Calculated properties

[r2SCAN] ordered AcMg0.75Cd1.25Al2 [P-4m2, No. 115]: net moment = 0.00 μB per atom
[r2SCAN] Li4PuO5 [I4/m, No. 87]: net moment = 0.00 μB per atom
[r2SCAN] C14 Laves phase LuRu2: net moment = 0.07 μB per atom
[HSE06+D3] Cs3SbSe4 [Pnma, No. 62]: net moment = 0.00 μB per atom